AlB2-type molybdenum diboride; PBEsol; lowest optical phonon at the zone centre (negative if imaginary) 296.3 cm⁻¹
α-tantalum hemicarbide [P-3m1]; PBE; lowest optical phonon at the zone centre (negative if imaginary) 124.2 cm⁻¹
wurtzite magnesium oxide [P63mc], constrained to the ZnO lattice; BLYP+D3(BJ); lowest optical phonon at the zone centre (negative if imaginary) 181.6 cm⁻¹
trigonal GaAlAs2 [P3m1]; PBEsol; lowest optical phonon at the zone centre (negative if imaginary) 59.87 cm⁻¹; mean lattice thermal conductivity at 300 K 32.48 W/(m K); lattice thermal conductivity across the c axis at 300 K 34.91 W/(m K); lattice thermal conductivity along the c axis at 300 K 27.62 W/(m K); mean lattice thermal conductivity at 300 K with a single isotope of each element 32.89 W/(m K); vs observed: Al0.5Ga0.5As (alloy, F-43m): thermal conductivity = 11 W/(m K) (alloy)
TaW2 [I4/mmm]; r2SCAN; lowest optical phonon at the zone centre (negative if imaginary) 162.1 cm⁻¹
chalcopyrite silver thiogallate, under biaxial strain of +3% in the (001) plane, other dimensions fixed; PBE; lowest optical phonon at the zone centre (negative if imaginary) 38.21 cm⁻¹
tetragonal TiWRuAg [P4mm]; PBEsol; lowest optical phonon at the zone centre (negative if imaginary) 120.0 cm⁻¹
tetragonal TaNbC2 [P4/mmm]; r2SCAN; lowest optical phonon at the zone centre (negative if imaginary) 181.8 cm⁻¹
monoclinic In5AlN3Sb3 [Pm]; PET-OMAD-S (machine-learned potential); lowest optical phonon at the zone centre (negative if imaginary) -26.41 cm⁻¹
tetragonal InAl2P2As [I-4m2], ε_biax = -1.5% in the (001) plane; PBEsol; lowest optical phonon at the zone centre (negative if imaginary) 76.56 cm⁻¹; mean lattice thermal conductivity at 300 K 24.82 W/(m K); lattice thermal conductivity across the c axis at 300 K 28.56 W/(m K); mean lattice thermal conductivity at 300 K with a single isotope of each element 24.88 W/(m K)
wurtzite magnesium selenide, at a pressure of 4.5 GPa; PBEsol; lowest optical phonon at the zone centre (negative if imaginary) 44.69 cm⁻¹; mean lattice thermal conductivity at 300 K 7.248 W/(m K); lattice thermal conductivity across the c axis at 300 K 6.517 W/(m K); mean lattice thermal conductivity at 300 K with a single isotope of each element 7.477 W/(m K)
trigonal GaAl2P3 [P3m1]; PBEsol; lowest optical phonon at the zone centre (negative if imaginary) 78.42 cm⁻¹; mean lattice thermal conductivity at 300 K 44.27 W/(m K); lattice thermal conductivity across the c axis at 300 K 50.05 W/(m K); lattice thermal conductivity along the c axis at 300 K 32.70 W/(m K); mean lattice thermal conductivity at 300 K with a single isotope of each element 45.27 W/(m K)
3R-copper indium oxide, at a pressure of 6 GPa; LDA; lowest optical phonon at the zone centre (negative if imaginary) 118.6 cm⁻¹
tetragonal WCo2Al [P4/mmm]; PBEsol; lowest optical phonon at the zone centre (negative if imaginary) 156.7 cm⁻¹; resistivity from phonons at 300 K (in the basal plane) 11.13 μΩ cm; resistivity from phonons at 300 K (along c) 7.083 μΩ cm; electrons' mean free path at 300 K 16.23 nm
tetragonal SrAl4 [I4/mmm], constrained to the SrGa4 lattice; PBEsol; lowest optical phonon at the zone centre (negative if imaginary) 27.92 cm⁻¹
NiCuGa [P3m1]; r2SCAN; lowest optical phonon at the zone centre (negative if imaginary) 105.2 cm⁻¹
tetragonal Ti2VCN2 [I4mm]; PBEsol; lowest optical phonon at the zone centre (negative if imaginary) 213.5 cm⁻¹
CuPt-ordered InAlP2 [R3m]; PBEsol; lowest optical phonon at the zone centre (negative if imaginary) 74.84 cm⁻¹
monoclinic GeHfO4 [P21/c]; MACE-MPA-0 (machine-learned potential); lowest optical phonon at the zone centre (negative if imaginary) 70.09 cm⁻¹
trigonal YAlN2 [P3m1]; PBEsol; lowest optical phonon at the zone centre (negative if imaginary) 169.9 cm⁻¹; mean electronic relative permittivity 6.254; mean lattice thermal conductivity at 300 K 22.62 W/(m K); lattice thermal conductivity across the c axis at 300 K 24.18 W/(m K); lattice thermal conductivity along the c axis at 300 K 19.49 W/(m K); mean lattice thermal conductivity at 300 K with a single isotope of each element 22.62 W/(m K)
wurtzite zinc oxide, ε_biax = +1.5% in the (0001) plane; PBEsol; lowest optical phonon at the zone centre (negative if imaginary) 91.48 cm⁻¹; mean lattice thermal conductivity at 300 K 45.56 W/(m K); lattice thermal conductivity across the c axis at 300 K 44.66 W/(m K); lattice thermal conductivity along the c axis at 300 K 47.34 W/(m K); mean lattice thermal conductivity at 300 K with a single isotope of each element 49.91 W/(m K); vs observed: unstrained ZnO (P63mc): thermal conductivity = 54 W/(m K) (single crystal, along c, 300 K); unstrained ZnO (hexagonal, P63mc): thermal conductivity = 54 W/(m K) (300 K, mean over crystal axes); unstrained ZnO (wurtzite, P63mc): thermal conductivity = 60 W/(m K) (in the basal plane)
tetragonal boron arsenate [I-4], constrained to the BPO4 lattice; PBEsol; lowest optical phonon at the zone centre (negative if imaginary) 226.4 cm⁻¹
orthorhombic B2NP [Amm2]; LDA; lowest optical phonon at the zone centre (negative if imaginary) 370.0 cm⁻¹
trigonal MgZnSe2 [P3m1]; MS2; lowest optical phonon at the zone centre (negative if imaginary) 53.85 cm⁻¹